amorphous H31B27C23N19 at 2.721 g/cm³ was studied in r2SCAN with HSE06's shift (remark: a learned potential made the glass; this method failed a lab check: refractive index), where its refractive index at 633 nm equals 2.457. Within HISS, the (100) surface of Y4Ru3Ni (I4/mmm) (4.7 Å film) is found to have a work function of 2.75 eV. palladium(110) on thorium dioxide (111) was studied in r2SCAN+rVV10 (remark: this method failed a lab check: work of separation), where its work of separation equals 1.48 J/m². Within DFT-r2SCAN, BaCaCoN2 (No. 12) is found to have an elastic constant (C46) of 3.6 GPa. Bi2Te2S (No. 11) (at 300 K) was studied in r2SCAN+rVV10, where its frequency below which heat is carried in 100 nm grains (50%) equals 39 cm-1 and its frequency below which heat is carried in 100 nm grains (90%) equals 101 cm-1. MoGe (P213) was studied in DFT-r2SCAN, where its formation energy equals -0.08 eV/atom. Within DFT-r2SCAN, PtF3 (No. 148) is found to have an electron mass (in the ab plane) of 3.0 m_e and an electron mass (along c) of 3.4 m_e. Within DFT-r2SCAN, TmAgSi (No. 189) is found to have a resistivity times mean free path along worst axis of 116 ×10⁻¹⁶ Ω m². Within DFT-r2SCAN, WMoRu5Ir (P1) is found to have a density of 14.42 g/cm³, a mean distance to the nearest neighbour of 2.676 Å, a lattice constant a of 6.984 Å, a lattice constant b of 6.984 Å and a lattice constant c of 6.984 Å. zinc-blende AgF was studied in DFT-r2SCAN, where its density equals 5.51 g/cm³, its energy above competing phases equals 156 meV/atom and its cohesive energy equals 2.88 eV/atom. Measurements on AgF (Fm-3m) find a cohesive energy of 571 kJ/mol (heats of formation). Measurements on AgF (rock salt (B1), Fm-3m) find a density of 7.076 g/cm³. Within DFT-HSE06, the NiAuSn3 (100) surface (No. 14) (13.1 Å film) (remark: doubtful) is found to have a density of states within about 0.2 eV of the Fermi level of 0.350 states/eV per atom. A pair made of substitutional germanium on the silicon site and substitutional phosphorus on the carbon site (Ge_Si–P_C) in 4H-SiC (No. 186) was studied in DFT-r2SCAN, where its lowest energy found relative to the nearest pair (charge +1, 3.61 Å apart) equals -0.05 eV. Within DFT-r2SCAN, Bi25O38 (No. 1) is found to have an energy above hull of 29 meV/atom, a cohesive energy of 3.87 eV/atom, a density of 8.81 g/cm³ and a formation energy with spin-orbit coupling of -1.081 eV/atom. NiPtAg2O4 (P2/m) (-3% uniaxial strain along [010]) was studied in DFT-HSE06, where its calculated smallest direct gap equals 2.183 eV, its energy relative to the unstrained cell equals 9.256 meV/atom and its uniaxial stress, positive in tension equals -7.744 GPa. GeTeSe (No. 1) was studied in r2SCAN+rVV10, where its highest phonon frequency equals 297 cm-1, its highest longitudinal phonon frequency at gamma equals 296 cm-1, its mean phonon frequency equals 137 cm-1, its Debye temperature of the mean phonon frequency equals 262 K, its widest phonon gap equals 23 cm-1 and its zero point energy equals 25.4 meV/atom. Al vacancy in BaAl(BO3)F2 (P-62c) (in the growth that favours it most) was studied in r2SCAN with HSE06 band edges, where its formation energy with Fermi level at valence band top (charge +3) equals 4.20 eV, its formation energy with Fermi level at valence band top (charge +2) equals 4.17 eV, its formation energy with Fermi level at valence band top (charge +1) equals 5.12 eV, its formation energy with Fermi level at valence band top (charge -1) equals 8.29 eV and its formation energy with Fermi level at valence band top (charge -2) equals 10.88 eV. Within r2SCAN+rVV10 with HSE06 band edges, rhombohedral lanthanum aluminate (10-11) covered by cobalt distannide (110) (remark: this method failed a lab check: a barrier's change between two metals on one substrate) is found to have an electron barrier of 1.39 eV and a hole barrier of 3.85 eV. TiMnCoSn (No. 216) was studied in MACE-MPA-0 (machine-learned potential), where its lowest optical phonon at the zone centre (negative if imaginary) equals 202.4 cm⁻¹. YRhC2 (No. 38) was studied in DFT (LDA), where its formation energy equals -0.38 eV/atom. K28H26O (No. 160) was studied in r2SCAN+rVV10, where its formation energy equals -0.34 eV/atom. C14H24N2NiO15P4 (No. 15) was studied in r2SCAN+rVV10, where its calculated band gap equals 2.98 eV. Within r2SCAN+DMFT at 600 K with no U on the anions, TiVO3 (R-3) (double counting: following, bands: r2scan, kelvin: 600, wavelength: 633) is found to have an absorption coefficient at 633 nm by DMFT of 3.1 per μm. Within DFT-r2SCAN, PuOs3B2 (No. 191) is found to have a colour CIELAB (L*) of 73, a colour CIELAB (a*) of 5, a colour CIELAB (b*) of 2 and a colour CIELAB (C*) of 5. Holes in 6H-RbZnF3 was studied in r2SCAN+SOC (remark: The holes are so heavy that they may hop rather than move in bands, which the calculation assumes), where its Seebeck coefficient at 600 K (doping 1e+18 per cm³) equals 842 μV/K, its Seebeck coefficient at 600 K (doping 1e+19 per cm³) equals 644 μV/K, its Seebeck coefficient at 600 K (doping 1e+20 per cm³) equals 445 μV/K and its Seebeck coefficient at 600 K (doping 1e+21 per cm³) equals 244 μV/K. Zn2P2S6 (C2/m) was studied in r2SCAN0, where its formation energy equals -0.59 eV/atom. Na2CaCdF6 (No. 14) was studied in DFT-r2SCAN, where its distance to the next valence band equals 0.00 eV. Within DFT-HSE06, substitutional fluorine on the oxygen site (F_O) in CaTe2O5 (No. 14) (site 4e at 0.48 0.61 0.09) is found to have a transition level above valence band (+1/-1) of 3.10 eV and a transition level below conduction band (+1/-1) of 1.61 eV. Within DFT-PBEsol, LuCu6O8 (No. 225) is found to have a Poisson's ratio (Hill average) of 0.375, a longitudinal speed of sound in a polycrystal of 5.803 km/s, a transverse speed of sound in a polycrystal of 2.593 km/s and an elastic Debye temperature of 372.5 K. BeGePSb (No. 9) was studied in DFT-HSE06, where its mean electron effective mass equals 0.29 m_e. AgGeF6 (No. 2) was studied in r2SCAN+rVV10, where its bulk modulus equals 40 GPa. Within DFT-r2SCAN, Sc4Pt3 (No. 166) is found to have an electrons per atom (filled shells, Sc 3d) of 1.8, a band centre from the Fermi level (filled shells, Sc 3d) of -2.71 eV, an electrons per atom (filled shells, Pt 5d) of 9.0 and a band centre from the Fermi level (filled shells, Pt 5d) of -4.14 eV. Within DFT-r2SCAN, BaPr2PdO5 (P4/mbm) is found to have a bulk modulus of 131 GPa.